Simulation summary

1. CoNi6Zn3 [P21/m]: DFT-r2SCAN states at the Fermi level per eV per atom of its element (Co 3d) 1.00, states at the Fermi level per eV per atom of its element (Ni 3d) 0.76, states at the Fermi level per eV per atom of its element (Zn 3d) 0.014